Task: estimate the SOGGA11 result for Hg3S4Se2Zn3 (P3m1, #156) (remark: doubtful: it includes the strain energy of another functional's geometry).
Answer: formation energy per atom -0.3 eV atom⁻¹

Q: What does DFT-r2SCAN give for Au3Ba3Zn8 (C2/m, #12)?
A: The 400–700 nm absorption cross section per volume of a sphere in water in the small-particle limit is 22 μm²/μm³ and the 700–1350 nm absorption cross section per volume of a sphere in water in the small-particle limit is 4.8 μm²/μm³.